First-principles data

compound & symmetry & system & method & remark & result \\
\hline
Ba5P4 & Cmce & holes & HSE06 with spin–orbit coupling & - & peak τ-scaled power factor σS²/τ at 300 K under the constraint abs(S) ≥ 100 μV K⁻¹ 5.6 ×10¹⁰ W/(m K² s) \\
Ca$_{2}$BN$_{2}$F & Pnma & - & r2SCAN shifted to the HSE06 gap & - & static index of refraction (electronic only) 1.87; ion-clamped dielectric constant 3.50; index of refraction n for 589 nm light 1.92; Δn (long-wavelength limit) 0.191; double refraction for 589 nm light 0.219; Abbe value 27 \\
TiFe5 & Cmmm & (131) surface & r²SCAN & - & WF 4.74 eV \\
Ni$_{7}$SnSb$_{2}$ & I4/mmm & - & r²SCAN & - & orbital-resolved DOS at E$_{F}$ for Ni 3d (eV⁻¹ per Ni atom) 0.29; orbital-resolved DOS at E$_{F}$ for Sn 5s (eV⁻¹ per Sn atom) 0.028; orbital-resolved DOS at E$_{F}$ for Sn 5p (eV⁻¹ per Sn atom) 0.22; orbital-resolved DOS at E$_{F}$ for Sb 5s (eV⁻¹ per Sb atom) 0.018; orbital-resolved DOS at E$_{F}$ for Sb 5p (eV⁻¹ per Sb atom) 0.27 \\
(0001) LaMg$_{2}$Bi$_{2}$ surface & P$\bar{3}$m1 & - & r2SCAN+rVV10 & - & WF 3.03 eV \\
HfPtSi & P6$_{3}$mc & - & GGA-PBEsol & - & ΔH$_{f}$ -1.05 eV atom⁻¹ \\
Ag2GeSiS4 & Fmm2 & - & SOGGA & doubtful: it includes the strain energy of another functional's geometry & ΔH$_{f}$ -0.30 eV atom⁻¹ \\
CdMn$_{2}$Br$_{6}$ & P$\bar{3}$1m & - & HSE06 & - & largest absolute integrated magnetization in any Mn atomic sphere 4.57 μ_B \\
Sr$_{3}$SbBO$_{3}$ & P6$_{3}$/mmc & at 300 kelvin & r²SCAN & - & frequency at 50% cumulative lattice thermal conductivity 56 1/cm; frequency at 90% cumulative lattice thermal conductivity 143 1/cm \\
BeZnGe$_{2}$As$_{4}$ & I$\bar{4}$ & - & GW (G0W0 from r2SCAN) & - & theoretical bandgap energy 1.46 eV \\
CrNbS$_{5}$ & P2$_{1}$/m & - & r2SCAN+rVV10 & - & bulk modulus K 43 GPa \\
GaSb/InAlAs (56.25% In) heterojunction, (001) orientation, at the in-plane lattice constant of GaSb & - & - & HSE06 with spin–orbit coupling & - & band offset CBM(In$_{0.5625}$Al$_{0.4375}$As) − CBM(GaSb) -0.376 eV; band offset VBM(GaSb) − VBM(In$_{0.5625}$Al$_{0.4375}$As) 0.674 eV; theoretical bandgap of GaSb 0.589 eV; theoretical bandgap of In$_{0.5625}$Al$_{0.4375}$As 0.887 eV \\
CaMgB$_{14}$ & Imma & - & r2SCAN shifted to the HSE06 gap & - & theoretical offset of the absorption onset above the band gap 0.96 eV; direct absorption edge (α = 10 μm⁻¹) 3.18 eV; direct optical absorption coefficient α at λ = 589 nm 0.00 per μm; ideal PCE at 0.5 μm absorber thickness (direct transitions only) 8.3 % \\
Ba$_{2}$Ti$_{4}$O$_{9}$F$_{2}$ & C2/m & interstitial oxygen & r2SCAN with HSE06 band edges & further charges may be stable & number of unpaired electrons (q = +3) 1; number of unpaired electrons (q = 0) 0.00; number of unpaired electrons (q = -2) 0.00 \\
HfB2 on CdS(0001) & - & - & r2SCAN with HSE06 band edges & this method failed a lab check: a barrier's change between two contacts on one III–V crystal; this method failed a lab check: a barrier's change between two nitrides or other such compounds on Si or Ge & Schottky barrier height for electrons 0.642 eV; Schottky barrier height for holes 1.52 eV \\
Sr3Ir2O7 & I4/mmm & - & r²SCAN & - & logarithmic derivative of the magnetic moment with respect to volume 1.19 \\